## B$_{2}$FeLa [P4$_{1}$]
GGA-PBE results
unit cell volume: 245.6 Å³
number of atoms in the cell: 16

## Hf3AlN [Cmcm]
HISS results
unit-cell volume: 331.4 Å³
number of formula units Z: 4